[DFT-r2SCAN] Rh3RuHf4 (P4/mmm): imaginary dielectric function ε2 (interband only) at 3 eV = 10, imaginary dielectric function ε2 (interband only) at 5 eV = 13
[DFT-r2SCAN] MoGd2Ra3O9 (P-3m1): energy above hull (E_hull) = 0.0 meV atom⁻¹, cohesive energy = 5.98 eV atom⁻¹, theoretical density = 8.34 g/cm3, ΔEf with SOC = -3.068 eV atom⁻¹
[DFT-r2SCAN] Ra3CrS5 (P63/mcm): maximum on-site magnetic moment = 2.74 μB, magnetization = 0.00 T, absolute value of the spin polarization at EF = 0.00 %, E(lowest non-FM order) − E(FM) = -30 meV per magnetic atom
[DFT-r2SCAN] Y4AgGa3 (Amm2): maximum on-site magnetic moment = 0.10 μB, magnetization = 0.05 T, absolute value of the spin polarization at EF = 18 %, E(lowest non-FM order) − E(FM) = 4 meV per magnetic atom
[DFT-r2SCAN] InZr3Hf3 (P63/m), neutral Hf antisite on the In site, 28 atoms per supercell, pure elements as reference: defect formation enthalpy ΔHf = 0.61 eV
[MACE-MPA-0 (machine-learned potential)] Sr2Pd2Ag (Immm), +2.25% shear strain between [010] and [100]: softest optical mode frequency at q = 0 (negative if unstable) = 64.58 cm-1
[DFT-PBEsol] Lu2BC2 (I4/mmm): theoretical density = 9.93 g/cm3, electronic DOS g(EF) = 0.37 per eV per atom
[r2SCAN with HSE06 band edges] Ir2S3 (Pbcn), vacancy on the S sublattice, Wyckoff 4c, x = 0, y = 0.55, z = 0.25, in the chemical potential limit that most favors the defect: defect formation energy with EF halfway between the VBM and CBM = 2.28 eV
[DFT-r2SCAN] AgGa2Al (R3m): optical absorption per unit volume of a small spherical particle in water between 400 and 700 nm = 4.7 μm²/μm³, optical absorption per unit volume of a small spherical particle in water between 700 and 1350 nm = 1.3 μm²/μm³
[r2SCAN+rVV10] AlMn (110) (Pm-3m), thickness t = 14.4 Å: net magnetic moment μ = 1.68 Bohr magnetons per atom
[r2SCAN+rVV10] KHCO3 (P21/c): ∂Eg/∂p = 166 meV/GPa, theoretical band-gap deformation potential dE_g/d ln V = -4.42 eV, theoretical rate of change of the minimum vertical gap with the natural logarithm of volume = -4.42 eV, bulk modulus −V(∂P/∂V) = 26.7 GPa
[DFT-r2SCAN] Cu7S4 (P1): net magnetic moment μ = 0.00 Bohr magnetons per atom
[DFT-r2SCAN] ZrHfMg (P4/nmm): compression modulus = 72 GPa
[DFT-HSE06] double perovskite WCdSr2O6 (001) (P21/c), outermost layer 2 O, subsurface CdW, from the bulk band edges: surface EA = 2.50 eV
[r2SCAN with HSE06 band edges] CaMgGe2O6 (C2/c), Mn on Mg's site: ZPL (h⁺ capture at q = 0) = 2.87 eV, lattice relaxation energy for hole capture by the 0 charge state = 1.17 eV, average vibrational quantum for hole capture by a center of charge 0 = 66 meV, lower bound on the Huang–Rhys factor S for hole capture in charge state 0 = 17.7, classical hole capture barrier from the configuration coordinate diagram (initial charge 0) = 0.62 eV, free-to-bound emission peak (radiative hole capture, initial q = 0) = 1.70 eV
[DFT-r2SCAN] InZnPdSc (F-43m): plasma frequency = 4.89 eV, √⟨v_F²⟩ = 6.32 ×10⁵ m/s, figure of merit ρ0λ = 13.6 ×10⁻¹⁶ Ω m²
[r2SCAN+rVV10 shifted to the HSE06 gap] Pt2FrS3 (R-3m): theoretical absorption onset relative to the band gap = 0.04 eV, direct-transition absorption onset at α = 10 × 10⁴ cm⁻¹ = 2.52 eV, direct contribution to the absorption coefficient at 589 nm = 0.00 per μm, ideal solar cell efficiency for a 0.5 μm thick absorber with direct absorption only = 17.2 %
[r2SCAN+U] MnLaF7 (P21/c): modulus of rigidity (G) = 25.1 GPa, elastic modulus = 63.0 GPa, Poisson's ratio ν = 0.25, theoretical density = 4.11 g/cm3, bulk modulus −V(∂P/∂V) = 38.0 GPa, universal elastic anisotropy index = 3.6
[DFT-r2SCAN] La4CuAg (P4/mmm): L* = 82, CIELAB a* (+ red, − green) = 1, b* value = 4, C*ab = 4
[DFT-r2SCAN] AlPd5 (C2/m): softest optical mode frequency at q = 0 (negative if unstable) = 75.98 cm-1
[HSE06 + spin-orbit coupling] MgCa2As2 (Cmc21), electrons: highest power factor normalised by the relaxation time at 300 K with a Seebeck coefficient of magnitude no less than 100 microvolts per K = 4.1 ×10¹⁰ W/(m K² s), highest power factor normalised by the relaxation time at 600 K with a Seebeck coefficient of magnitude no less than 100 microvolts per K = 11 ×10¹⁰ W/(m K² s), highest power factor normalised by the relaxation time at 900 K with a Seebeck coefficient of magnitude no less than 100 microvolts per K = 26 ×10¹⁰ W/(m K² s)
[TASK] C7H4NiO2S7 (C2/c), under 4 GPa: theoretical Eg (direct) = 0.564 eV
[DFT-r2SCAN] IrCaO3 (Cmcm): formation energy per atom = -1.90 eV atom⁻¹
[HSE06 + spin-orbit coupling] ZnCrO4 (Cmcm), electrons: Seebeck coefficient S at T = 300 K and doping concentration 1e+18 cm⁻³ = -620 uV/K, Seebeck coefficient S at T = 300 K and doping concentration 1e+19 cm⁻³ = -423 uV/K, Seebeck coefficient S at T = 300 K and doping concentration 1e+20 cm⁻³ = -233 uV/K, Seebeck coefficient S at T = 300 K and doping concentration 1e+21 cm⁻³ = -99 uV/K
[DFT-HSE06] LiClO4·H2O (C2/c): high-frequency relative permittivity = 2.23, refractive index (RI) = 1.49, optical birefringence = 0.030, reflectance in the transparent region below the gap = 0.039, electronic polarizability = 6.29 Å³ per formula unit
[DFT-r2SCAN] RhMnBaAs2 (I-4m2): resistivity × MFP, worst axis = 49.7 ×10⁻¹⁶ Ω m²
[DFT-HSE06] CdZn3Sr2O6 (C2): volume = 13.1 A^3/atom
[r2SCAN with HSE06 band edges] Al2O3 (Pna21), interstitial Al, in the growth that favours it most (remark: further charges may be stable): ΔEf(q = +3) with the Fermi energy at the VBM = -11.00 eV
[r2SCAN+rVV10] P63/mmc C(0001) on R-3m PtCoO2(0001), fit 2: ideal work of separation = 1.50 J/m², shortest film–substrate distance = 2.15 Å, contact potential difference Φ(C) − Φ(PtCoO2) = -0.887 eV
[r2SCAN+rVV10] Sc2Si5Sb3 (P21/m): theoretical density = 4.17 g/cm3, formation energy with respect to competing phases = 64 meV atom⁻¹, cohesive energy = 4.48 eV atom⁻¹, electronic DOS g(EF) = 0.08 per eV per atom
[DFT-r2SCAN] CoFeSrGe2 (I-4m2): resistivity × MFP, worst axis = 39.7 ×10⁻¹⁶ Ω m²
[DFT-r2SCAN] Pr4C2Cl5 (Immm): hyperbolic bandwidth = 0.86 eV, mean imaginary part of the interband dielectric function from 800 to 2500 nm = 1.6